First-principles data

formula, symmetry, system, method, remark, result
YHf2Sn, Cmcm, "(110) surface, ending in Sn over Hf", r2SCAN, -, electron work function 4.36 eV
molybdenum trioxide-II, -, "point defect Va_{O}, crystallographic site 2e, x/a = 0.6, y/b = 0.25, z/c = 0.18", r2SCAN+rVV10 with HSE06 band edges, further charges may be stable, no-phonon line energy for hole trapping by the defect in charge state +1 2.04 eV; avg. phonon energy (h⁺ capture at q = +1) 90 meV